In8CuCoPd2 in I4/mmm by PET-OMat-S (machine-learned potential) → volume of the conventional unit cell 518.3 Å³, number of formula units Z 2
Zn4NiPt5 in P4/mmm by WC → volume of the conventional unit cell 138.5 Å³, number of formula units Z 1
Ba16Ga8TaNb7O48 in I4mm by DFT (r2SCAN) → volume of the conventional unit cell 2106 Å³, number of formula units Z 2
Cs4OsO4 in C2/m by DFT (r2SCAN) → volume of the conventional unit cell 448.2 Å³, number of atoms in the cell 18